Crystal	Space group	Functional	Heat of formation [eV per atom]
Zr4Ni2N	Fd-3m	DFT (r2SCAN)	-0.84
HfPd4Zn2Ga	P4/mmm	DFT (r2SCAN)	-0.62
Mg₅Au₃	No. 140	DFT (r2SCAN)	-0.54
Ba₂SrO₃	No. 164	DFT (LDA)	-2.90